| Crystal | Symmetry | Case | Theory | Remark | Result |
|---|---|---|---|---|---|
| tetragonal MgGa₂SiN₄ | I4̄2m | point defect Li_Mg | r²SCAN with HSE06 band edges | further charges may be stable | transition level above valence band (0/-1) 1.04 eV; transition level below conduction band (0/-1) 3.15 eV |
| kyanite (Al₂SiO₅) | - | point defect B_Si, 2i Wyckoff site with reduced coordinates (0.21, 0.7, 0.07) | HSE06 | further charges may be stable | transition level above valence band (+1/0) 0.69 eV; transition level below conduction band (+1/0) 7.03 eV; transition level above valence band (0/-1) 1.49 eV; transition level below conduction band (0/-1) 6.23 eV |